First-principles data

CHGNet 0.3.0+D3(BJ) (machine-learned potential) run on As2SSe2 (space group R-3m, no. 166), -3% biaxial strain in the (0001) plane finished: lowest optical phonon at the zone centre (negative if imaginary) = 35.88 cm⁻¹
HSE06 hybrid DFT run on CaHgO2 (space group R-3m, no. 166) finished: volume = 17.5 Å³/atom
r2SCAN meta-GGA run on ordered Ta0.625Nb0.375 (space group P4/mmm, no. 123) finished: absorption of a small sphere in water (400 to 700 nm) = 17 μm²/μm³, absorption of a small sphere in water (700 to 1350 nm) = 4.0 μm²/μm³
r2SCAN meta-GGA run on langasite-type La3Ga5SnO14 finished: calculated least direct gap with spin-orbit coupling = 4.21 eV [measured: band gap 4.6 eV (langasite family)]
GFN1-xTB (tight binding) run on Co6ZrSi4 (space group P-6m2, no. 187) (remark: without LO-TO splitting) finished: highest zone-center phonon = 487 cm-1
HSE06 hybrid DFT run on Ba5SeS4 (space group Immm) finished: calculated band gap = 2.99 eV
HSE06 + spin-orbit coupling run on La4N2Te2Se (space group C2/m, no. 12), valence-band holes finished: Seebeck coefficient at 300 K (doping 1e+18 per cm³) = 456 μV/K, Seebeck coefficient at 300 K (doping 1e+19 per cm³) = 266 μV/K, Seebeck coefficient at 300 K (doping 1e+20 per cm³) = 119 μV/K, Seebeck coefficient at 300 K (doping 1e+21 per cm³) = 39 μV/K
r²SCAN+rVV10 run on HfTa2Se4S2 (space group Pm, no. 6) finished: volume = 22.4 Å³/atom
HSE06 hybrid DFT run on CoPdGe2Si2 (space group R3m, no. 160) (remark: doubtful: it includes the strain energy of another functional's geometry) finished: formation energy = -0.16 eV/atom
r2SCAN meta-GGA run on Ba2NiH4 (space group C2/c, no. 15) finished: hole mass (at 5° from a) = 1.8 m_e, hole mass (at 5° from the normal to the ab plane) = 2.0 m_e, hole mass (along b) = 11 m_e
r2SCAN meta-GGA run on HfSiO4 (space group I41/amd), Al on Si's site next to N on O's site finished: binding energy (positive if they attract) (Al_Si(-1) + N_O(+4) → Al_Si–N_O(+3)) = 4.15 eV, binding energy (positive if they attract) (Al_Si(-1) + N_O(0) → Al_Si–N_O(-1)) = -0.28 eV, binding energy (positive if they attract) (Al_Si(-1) + N_O(-1) → Al_Si–N_O(-2)) = -1.01 eV
r²SCAN+rVV10 run on amorphous Ge–Si–As–Se (21 at.% Ge, 18 at.% Si, 27 at.% As and 34 at.% Se) (remark: a learned potential made the glass; this method failed its lab check; its conductivities tend to be low) finished: Allen-Feldman thermal conductivity (600 K) = 0.191 W/(m K)